r2SCAN+rVV10 run on tetragonal Sr4P2O(001) covered by bcc vanadium(100) (remark: this method failed a lab check: work of separation) finished: work of separation (WoS) = 1.28 J m-2
r2SCAN+rVV10 run on P63/mmc MoS2(0001) on P4/nmm SnO(001) finished: work of separation (WoS) = 0.28 J m-2, shortest film–substrate distance = 3.81 Å, interface dipole = 0.33 eV
r2SCAN+rVV10 run on TiN(001) on Al-ended Ti2AlN(0001) (211 MAX structure) finished: interfacial cleavage energy = 1.54 J m-2, adhesion energy Wad (capped at twice the metal's surface energy) = 1.54 J m-2, wetting angle θ = 97.7 deg, equilibrium interface separation deq = 2.21 Å
r2SCAN+rVV10 run on cubic calcium fluoride (111) covered by rhombohedral RbPrSe2(0001) finished: work of separation (WoS) = 0.13 J m-2, shortest film–substrate distance = 2.80 Å, interface dipole = 0.05 eV